Calculated properties

With HSE06 hybrid DFT, we obtain for CuNi2InSb in P3m1 a density of states within about 0.2 eV of the Fermi level of 0.279 states/eV per atom.